Calculated properties

Ba3 Mo2 O9 (R-3c) was studied in G0W0 with the Bethe-Salpeter equation (from r2SCAN), where its computed optical band gap (G0W0-BSE) equals 3.50 eV, its lowest direct excitonic transition energy from G₀W₀ and the Bethe–Salpeter equation equals 3.55 eV and its computed exciton binding energy Eb accounted for in the optical band gap equals 1.28 eV.
Mg6 O8 Ti1 (Fm-3m) was studied in G0W0 with the Bethe-Salpeter equation (from r2SCAN), where its computed optical band gap (G0W0-BSE) equals 4.81 eV, its lowest direct excitonic transition energy from G₀W₀ and the Bethe–Salpeter equation equals 4.86 eV and its computed exciton binding energy Eb accounted for in the optical band gap equals 1.97 eV.